Calculated properties

crystal	symmetry	functional	result
chalcopyrite silver indium ditelluride	-	SevenNet-0 (machine-learned potential)	unit cell volume 563.5 Å³; number of formula units Z 4
VIr₂Ni₂ intermetallic	C2/m	HSE06	unit cell volume 123.5 Å³; number of formula units Z 2; volume per atom 12.35 Å³
Ba7Ga3O2	Cmmm	GGA-PBEsol	unit cell volume 722.6 Å³; number of atoms in the cell 24
NbMnFeSn intermetallic	F4̄3m	r²SCAN	unit cell volume 227.6 Å³; number of atoms in the cell 16
LiMg₂₆Se₂₆I	F4̄3m	GGA-PBEsol	unit cell volume (Z = 4) 5692 Å³
AgInSe₂ (AISe)	I4/mcm	PET-OMAD-S (machine-learned potential)	unit cell volume 359.8 Å³; number of formula units Z 4; volume per atom 22.49 Å³
PN₂Br₅	P1	r²SCAN+D4	unit cell volume 253.8 Å³; number of atoms in the cell 8
TaMo3N4	P2/m	r²SCAN	unit cell volume 81.68 Å³; number of atoms in the cell 8
TiSi₃C₄	P3m1	PET-OMAD-S (machine-learned potential)	unit cell volume (Z = 1) 87.91 Å³
orthorhombic YVO₃	-	PET-OMat-S (machine-learned potential)	unit cell volume 233.3 Å³; number of formula units Z 4; volume per atom 11.66 Å³
cubic PbZrO3	Pm-3m	PW91	unit cell volume 73.22 Å³; number of formula units Z 1
ordered In₀.₅Ga₀.₂₅Al₀.₂₅P	R3m	r²SCAN	unit cell volume (hexagonal axes) 550.5 Å³; number of atoms in the cell 24
WO₃ (tungstic oxide)	P4/nmm	PET-OMat-S (machine-learned potential)	unit cell volume 114.8 Å³; number of atoms in the cell 8
zinc-blende BP	F-43m	r²SCAN	unit cell volume (Z = 4) 93.08 Å³
NaVTe₃ (sodium vanadium telluride)	C222₁	r²SCAN	unit cell volume (20 atoms) 605.1 Å³
Zn2SbN3	C2/m	r²SCAN+rVV10	unit cell volume (24 atoms) 256.1 Å³
MgSrRh₄ intermetallic	F4̄3m	PET-OMAD-S (machine-learned potential)	unit cell volume (24 atoms) 408.9 Å³
Zr2Bi	I4/mmm	rMS-RPBEl	unit cell volume (Z = 4) 285.6 Å³; volume per atom 23.80 Å³
K₂BaW₂O₈ (potassium barium tungsten oxide)	R3̄m	HISS	unit cell volume (hexagonal axes, 39 atoms) 684.6 Å³
SrNi₂Al₃ intermetallic	P6/mmm	AM05	unit cell volume (Z = 1) 101.4 Å³
Ca2Y2Zn3	R-3m	r²SCAN	unit cell volume (hexagonal axes) 548.9 Å³; number of atoms in the cell 21
RuCo2PdNi4	P-4m2	SevenNet-l3i5 (machine-learned potential)	unit cell volume 94.57 Å³; number of formula units Z 1; volume per atom 11.82 Å³
La₃RhTe₂ (lanthanum rhodium telluride)	I4/mmm	r²SCAN+SOC	unit cell volume (Z = 2) 388.3 Å³; volume per atom 32.36 Å³
LiOCN	R3m	r²SCAN+rVV10	unit cell volume (hexagonal axes) 126.1 Å³; number of atoms in the cell 12
Bi₂CoSnO₆ (bismuth cobalt tin oxide)	P2₁/c	r²SCAN+U	unit cell volume 257.2 Å³; number of atoms in the cell 20; volume per atom 12.86 Å³
Ti₄Co₇Ge₆ (titanium cobalt germanide)	Im3̄m	r²SCAN	unit cell volume 437.4 Å³; number of formula units Z 2
ordered W₀.₅Mo₀.₅S₂	P6̄m2	LDA	unit cell volume 102.0 Å³; number of atoms in the cell 6
Cs₄AgCl₃ (cesium silver chloride)	Pm3̄m	r²SCAN+rVV10	unit cell volume 346.7 Å³; number of atoms in the cell 8
SrMg₂InGe (strontium magnesium indium germanide)	I4mm	LDA	unit cell volume 241.2 Å³; number of atoms in the cell 10
SrGaGeH	P3m1	PET-OMAD-S+D3(BJ) (machine-learned potential)	unit cell volume (4 atoms) 70.52 Å³
ordered Sc₀.₂Ga₀.₆In₀.₂N	Imm2	r²SCAN	unit cell volume (20 atoms) 210.5 Å³
Ta3Ge2Si4	C2	GGA-PBE	unit cell volume 274.3 Å³; number of formula units Z 2